Computed values

With r2SCAN+rVV10, we obtain for K3O (C2/m) a volume of the conventional unit cell of 637.4 Å³ and a number of atoms in the cell of 16.
Calculations on fcc Re with DFT-PBEsol yield a volume of the conventional unit cell of 58.39 Å³, a number of atoms in the cell of 4 and a volume per atom of 14.60 Å³.
With SevenNet-0 (machine-learned potential), we obtain for MnSe2 (Pa-3) a volume of the conventional unit cell (12 atoms) of 211.9 Å³.
With DFT-HSE06, we obtain for ZrTaO4F (P222_1) a volume of the conventional unit cell of 184.9 Å³ and a number of atoms in the cell of 14.
Calculations on LuIrSn (P-62m) with DFT-PBE yield a volume of the conventional unit cell of 185.8 Å³, a number of formula units Z of 3 and a volume per atom of 20.64 Å³.
With PET-OMat-S (machine-learned potential), we obtain for Si5C4Sn (P1) a volume of the conventional unit cell of 132.2 Å³ and a number of formula units Z of 1.
With HSE12, we obtain for Ga3P2Sb (Cm) a volume of the conventional unit cell of 549.4 Å³ and a number of atoms in the cell of 24.
Calculations on Cs3AuO (Pm-3m) with DFT (LDA) yield a volume of the conventional unit cell of 174.5 Å³ and a number of atoms in the cell of 5.
With PET-OMat-S (machine-learned potential), we obtain for InGa2BP4 (P-42m) a volume of the conventional unit cell of 155.7 Å³ and a number of formula units Z of 1.
With DFT-r2SCAN, we obtain for sigma-phase Ta11Pt4 a volume of the conventional unit cell of 515.1 Å³ and a number of formula units Z of 2.
With DFT-PBEsol, we obtain for Zn5Se2Te3 (Imm2) a volume of the conventional unit cell of 509.4 Å³ and a number of formula units Z of 2.
Calculations on Ge (Cmcm) with DFT-r2SCAN yield a volume of the conventional unit cell (4 atoms) of 77.10 Å³ and a volume per atom of 19.27 Å³.
With DFT (LDA), we obtain for MgAg (R-3m) a volume of the conventional unit cell (hexagonal axes, Z = 3) of 102.4 Å³ and a volume per atom of 17.06 Å³.
Calculations on Ti2WAl (Cmcm) with DFT-r2SCAN yield a volume of the conventional unit cell of 255.4 Å³ and a number of atoms in the cell of 16.
Calculations on Mn6Al5Si6 (I4mm) with r2SCAN+rVV10 yield a volume of the conventional unit cell of 400.2 Å³ and a number of atoms in the cell of 34.
With r2SCAN+U+rVV10, we obtain for TlCdFe2I8 (P1) a volume of the conventional unit cell of 477.2 Å³ and a number of formula units Z of 1.
With r2SCAN+SOC, we obtain for SrZrCu2Zn2 (P-3m1) a volume of the conventional unit cell (6 atoms) of 118.9 Å³.
Calculations on MoNbCN (R3m) with DFT-r2SCAN yield a volume of the conventional unit cell (hexagonal axes, 12 atoms) of 130.0 Å³.
Calculations on Nb3MoO8 (Cm) with r2SCAN+U+rVV10 yield a volume of the conventional unit cell of 330.7 Å³ and a number of atoms in the cell of 24.
Calculations on CaY4N4 (P2/m) with DFT-r2SCAN yield a volume of the conventional unit cell (Z = 4) of 607.3 Å³.
With DFT-PBE, we obtain for ordered Ge0.625Si0.375 (P3m1) a volume of the conventional unit cell (8 atoms) of 180.0 Å³.
Calculations on Sr2MgB2S6 (C2/m) with DFT-r2SCAN yield a volume of the conventional unit cell (22 atoms) of 465.3 Å³ and a volume per atom of 21.15 Å³.
With HSE06+D3, we obtain for Li2TeCl6 (P-31m) a volume of the conventional unit cell (9 atoms) of 215.9 Å³ and a volume per atom of 23.99 Å³.
Calculations on PbCdO2(OH)2 (P2_1/c) with r2SCAN+rVV10 yield a volume of the conventional unit cell of 171.5 Å³ and a number of formula units Z of 2.
With SevenNet-0 (machine-learned potential), we obtain for W2Mo (Fmmm) a volume of the conventional unit cell of 193.6 Å³ and a number of formula units Z of 4.
Calculations on PrCu16Zn7AlGe7S32 (Cm) with B3LYP yield a volume of the conventional unit cell of 2589 Å³, a number of formula units Z of 2 and a volume per atom of 20.23 Å³.
With GFN1-xTB (tight binding), we obtain for GeSi2 (P-3m1) a volume of the conventional unit cell of 136.7 Å³ and a number of formula units Z of 2.
Calculations on CaZrGe2O7 (C2/c) with DFT-r2SCAN yield a volume of the conventional unit cell (44 atoms) of 595.8 Å³.
Calculations on Y4Zn4AlPb (P4/m) with DFT-r2SCAN yield a volume of the conventional unit cell (10 atoms) of 223.9 Å³.
With optB88-vdW, we obtain for ordered Cs0.5K0.5AuSe (Amm2) a volume of the conventional unit cell of 391.1 Å³ and a number of atoms in the cell of 12.
Calculations on Ge7Sn (Amm2) with DFT-PBEsol yield a volume of the conventional unit cell of 390.0 Å³, a number of formula units Z of 2 and a volume per atom of 24.37 Å³.
With r2SCAN+rVV10, we obtain for PdSO3 (P21/m) a volume of the conventional unit cell of 139.4 Å³ and a number of atoms in the cell of 10.